Zr6AlGa2C3 (C2/m, monoclinic) by PET-OMAD-S (machine-learned potential) -> unit cell volume (Z = 2) 398.4 Å³
Si2Se3O (C2, monoclinic) by PBEsol -> unit cell volume (Z = 2) 277.4 Å³
Pd2Ir2S5 (P1, triclinic) by r2SCAN+rVV10 -> unit cell volume 1185 Å³, number of atoms in the cell 72
Sc3Mg2Al (P4/mmm) by r²SCAN -> unit cell volume (Z = 1) 130.9 Å³
Ca2Cu4SeO3 (Cm, monoclinic) by r²SCAN -> unit cell volume (20 atoms) 280.8 Å³
Na3Au3As2 (R-3m, rhombohedral) by r²SCAN -> unit cell volume (hexagonal axes) 550.8 Å³, number of formula units Z 3
GaAs (Cmc2_1, orthorhombic) by MACE-MPA-0 (machine-learned potential) -> unit cell volume (8 atoms) 189.6 Å³
Tb3PS2 (Immm, orthorhombic) by r²SCAN -> unit cell volume 262.9 Å³, number of formula units Z 2
Li2BiSbSe4 (R-3m, rhombohedral) by r2SCAN+rVV10 -> unit cell volume (hexagonal axes) 561.4 Å³, number of atoms in the cell 24
Zr5CuSb3 (P6_3/mcm, hexagonal) by SevenNet-l3i5 (machine-learned potential) -> unit cell volume (18 atoms) 378.2 Å³
VPd2Au2 (I4/mmm) by r²SCAN -> unit cell volume (Z = 2) 157.9 Å³, volume per atom 15.79 Å³
LiAuC2 (P-6m2, hexagonal) by r2SCAN+D4 -> unit cell volume 63.24 Å³, number of formula units Z 1, volume per atom 15.81 Å³
ZnCd (C2/m, monoclinic) by PBEsol -> unit cell volume 144.1 Å³, number of formula units Z 4
Sr2MgZnN (P4/mmm, tetragonal) by HSE06 -> unit cell volume (Z = 1) 121.4 Å³, volume per atom 24.27 Å³
NbWCo2 (Cmmm, orthorhombic) by r²SCAN -> unit cell volume (8 atoms) 110.6 Å³, volume per atom 13.82 Å³
CdHg2Te3 (Cmc2_1, orthorhombic) by PET-OMAD-S (machine-learned potential) -> unit cell volume 827.7 Å³, number of atoms in the cell 24
Zn3FeO4 (Cmcm, orthorhombic) by r2SCAN+U -> unit cell volume 386.9 Å³, number of formula units Z 4, volume per atom 12.09 Å³
Sr2SnZrO6 (P4/mmm, tetragonal) by r²SCAN -> unit cell volume 138.4 Å³, number of atoms in the cell 10
anatase TiO2 (I4_1/amd, tetragonal) by r2SCANh -> unit cell volume 135.6 Å³, number of formula units Z 4, volume per atom 11.30 Å³
ZnGaAlO4 (I-4, tetragonal) by PBEsol -> unit cell volume (14 atoms) 173.9 Å³
InAl5Sb6 (C222, orthorhombic) by PET-OMAD-S (machine-learned potential) -> unit cell volume (24 atoms) 718.3 Å³
Hf2Zr2TiCrN6 (C2, monoclinic) by HSE06 (remark: not the ground state) -> unit cell volume 264.7 Å³, number of atoms in the cell 24
Cs3GeTe3 (C2/c, monoclinic) by r2SCAN+rVV10 -> unit cell volume (Z = 8) 2438 Å³
In3Al2P2Bi3 (R3m, rhombohedral) by PBEsol -> unit cell volume (hexagonal axes, Z = 3) 906.2 Å³, volume per atom 30.21 Å³